DFT results

PBEsol gives MnFe5CoGe [Cm] a mass per unit volume of 8.691 g/cc and a mean nearest-neighbour distance of 2.404 angstrom.
r2SCAN gives Hf3Co8Cu [R3m] a mass per unit volume of 11.3 g/cc.
r2SCAN gives LuW2Mo [P4/nmm] a mass per unit volume of 14.38 g/cc, an energy above the convex hull of competing phases of 89 meV atom⁻¹, a cohesive energy of the solid of 6.39 eV atom⁻¹ and a density of states at the Fermi energy of 0.54 per eV per atom.
r2SCAN gives Ca₃V₂O₈ [R-3m] (remark: elastically unstable) a mass per unit volume of 3.51 g/cc. As measured, Ca3V2O8 (II, trigonal, R3c) has a density of 3.172 g/cm³.
r2SCAN+rVV10 predicts that a-Zn₀.₅₉Ga₀.₂₇In₀.₁₄O₁.₂₀₅ (remark: a learned potential made the glass) has a mass density ρm of 5.678 g/cc, a Young's modulus of 94.689 GPa, an average cation coordination of 4.420, a mean bond length of 1.982 angstrom and a ΔE_form of -1.717 eV atom⁻¹.
r2SCAN gives Ba₂InF₇ [Pnma] a mass per unit volume of 5.41 g/cc, an energy above the convex hull of competing phases of 34 meV atom⁻¹ and a cohesive energy of the solid of 4.92 eV atom⁻¹.
r2SCAN gives Ga11O15N [P1] a mass per unit volume of 6.07 g/cc, an energy above the convex hull of competing phases of 43 meV atom⁻¹ and a cohesive energy of the solid of 4.85 eV atom⁻¹.
PBEsol gives Nd₂FeIrO₆ [P4/mmm] a mass per unit volume of 8.997 g/cc, a mean nearest-neighbour distance of 2.074 angstrom, a unit-cell edge length a of 3.882 angstrom, a c lattice constant of 7.747 angstrom and an Ir-site bond length averaged over the 6 nearest neighbours of 1.952 angstrom.
r2SCAN+U predicts that Ca₃LaCr₂Ti₂O₁₂ [P1] has a mass per unit volume of 4.83 g/cc and an energy above the convex hull of competing phases of 14 meV atom⁻¹.
r2SCAN predicts that Zr₂Cd [I4/mmm] has a mass per unit volume of 7.34 g/cc, an energy above the convex hull of competing phases of -6 meV atom⁻¹, a cohesive energy of the solid of 4.28 eV atom⁻¹ and a density of states at the Fermi energy of 0.87 per eV per atom.
r2SCAN+rVV10 gives a-In₀.₆₇Sn₀.₂₈Zn₀.₀₅O₁.₆₁₅ (remark: a learned potential made the glass) a mass density ρm of 6.703 g/cc, a Young's modulus of 105.234 GPa, an average cation coordination of 5.652, a mean bond length of 2.126 angstrom and a ΔE_form of -1.758 eV atom⁻¹.
r2SCAN predicts that CdInON [Pca2₁] has a mass per unit volume of 6.70 g/cc, an energy above the convex hull of competing phases of 145 meV atom⁻¹ and a cohesive energy of the solid of 3.42 eV atom⁻¹.
r2SCAN gives chalcopyrite-type CuPN₂ a mass per unit volume of 5.33 g/cc, an energy above the convex hull of competing phases of 11 meV atom⁻¹ and a cohesive energy of the solid of 4.48 eV atom⁻¹.
r2SCAN gives Ba3Ag4As4 [Immm] a mass per unit volume of 6.93 g/cc, an energy above the convex hull of competing phases of 42 meV atom⁻¹, a cohesive energy of the solid of 3.38 eV atom⁻¹ and a density of states at the Fermi energy of 0.11 per eV per atom.
r2SCAN gives Th₂N₂Se [P-3m1] a mass per unit volume of 9.32 g/cc, an energy above the convex hull of competing phases of -304 meV atom⁻¹ and a cohesive energy of the solid of 6.99 eV atom⁻¹. Measurements on Th2N2Se (P-3m1) find a density of 9.43 g/cm³ (Ce2O2S type, X-ray density, X-ray diffraction).
r2SCAN+rVV10 gives a-Hf₀.₅₇Al₀.₃₁Zr₀.₁₂O₁.₈₄₅ (remark: a learned potential made the glass) a mass density ρm of 7.548 g/cc, a Young's modulus of 152.738 GPa, an average cation coordination of 5.948, a mean bond length of 2.041 angstrom and a ΔE_form of -3.578 eV atom⁻¹.
r2SCAN gives B₁₅Fe₇₆Si₉ metallic glass (remark: a learned potential made the glass) a mass density ρm of 7.109 g/cc, a mean coordination of 12.105, a mean bond length of 2.485 angstrom and a ΔE_form of -0.017 eV atom⁻¹.
PBEsol gives NdSCl [P4/nmm] a mass per unit volume of 5.457 g/cc, a mean nearest-neighbour distance of 2.797 angstrom, a unit-cell edge length a of 4.175 angstrom, a c lattice constant of 7.394 angstrom and a Cl-site bond length averaged over the 12 nearest neighbours of 3.069 angstrom.
HSE06 gives MgCd3S3Se [Pmm2] a mass per unit volume of 5.472 g/cc and a mean nearest-neighbour distance of 2.691 angstrom.
HSE06 gives Al₂Ga₃As₅ [Imm2] a mass per unit volume of 4.629 g/cc, a mean nearest-neighbour distance of 2.457 angstrom, a unit-cell edge length a of 4.015 angstrom, a unit-cell parameter b of 20.07 angstrom, a c lattice constant of 5.677 angstrom and an Al-site bond length averaged over the 4 nearest neighbours of 2.457 angstrom.
r2SCAN gives LiMgCuAl [Cm] a mass per unit volume of 3.22 g/cc, an energy above the convex hull of competing phases of 58 meV atom⁻¹, a cohesive energy of the solid of 2.84 eV atom⁻¹ and a density of states at the Fermi energy of 0.28 per eV per atom.
r2SCAN+rVV10 gives InAl₄As₅ [P2₁] a mass per unit volume of 4.19 g/cc, an energy above the convex hull of competing phases of 3 meV atom⁻¹ and a cohesive energy of the solid of 3.85 eV atom⁻¹.
r2SCAN predicts that AlRhZrO₅ [Pc] has a mass per unit volume of 6.05 g/cc, an energy above the convex hull of competing phases of 52 meV atom⁻¹ and a cohesive energy of the solid of 6.29 eV atom⁻¹.
r2SCAN predicts that NaLa2RuO6 [P21/c] has a mass per unit volume of 6.22 g/cc, an energy above the convex hull of competing phases of -40 meV atom⁻¹ and a cohesive energy of the solid of 5.87 eV atom⁻¹.
r2SCAN+rVV10 gives Rh₂Se₃ [R-3m] a mass per unit volume of 7.87 g/cc, an energy above the convex hull of competing phases of 132 meV atom⁻¹, a cohesive energy of the solid of 4.34 eV atom⁻¹ and a density of states at the Fermi energy of 0.47 per eV per atom.
r2SCAN predicts that CuBeGePN₄ [I-4] has a mass per unit volume of 5.15 g/cc, an energy above the convex hull of competing phases of 84 meV atom⁻¹ and a cohesive energy of the solid of 4.77 eV atom⁻¹.
r2SCAN+U gives NiSi(BO₃)₂ [R-3] a mass per unit volume of 4.20 g/cc and an energy above the convex hull of competing phases of 47 meV atom⁻¹.
r2SCAN gives TaP [P-6m2] a mass per unit volume of 11.13 g/cc, a mean nearest-neighbour distance of 2.533 angstrom, a unit-cell edge length a of 3.319 angstrom, a c lattice constant of 3.314 angstrom and a shortest distance between tantalum and a neighbouring atom of 2.533 angstrom. As measured, TaP (tetragonal, I41md) has a density of 11.15 g/cm³.
r2SCAN gives Y₃MgZn₂ [P4/mmm] a mass per unit volume of 4.80 g/cc.
r2SCAN predicts that Th4ZnGa3 [Imm2] has a mass per unit volume of 9.75 g/cc and a cohesive energy of the solid of 4.71 eV atom⁻¹.
r2SCAN predicts that Nb₂Mn₃Fe [P6₃/mmc] has a mass per unit volume of 8.11 g/cc, a cohesive energy of the solid of 4.56 eV atom⁻¹ and a density of states at the Fermi energy of 0.753 per eV per atom.
PBEsol predicts that CoInAl₄ [Pm] has a mass per unit volume of 4.615 g/cc, a mean nearest-neighbour distance of 2.507 angstrom, a unit-cell edge length a of 5.917 angstrom, a unit-cell parameter b of 2.880 angstrom, a c lattice constant of 5.948 angstrom and a β angle of the conventional unit cell of 90.40 °.